First-principles data

| compound | space group | functional | remark | E − E(P212121) [meV atom⁻¹] |
|---|---|---|---|---|
| tellurium disulfide | P63/mmc | r2SCAN-L | doubtful: it includes the strain energy of another functional's geometry | 199.9 |